Simulation summary

Formula	Space group	Functional	E_f [eV atom⁻¹]
infinite-layer LaNiO2	-	r²SCAN	-2.5
Zr3Ta2Ge3	No. 193	r²SCAN	-0.7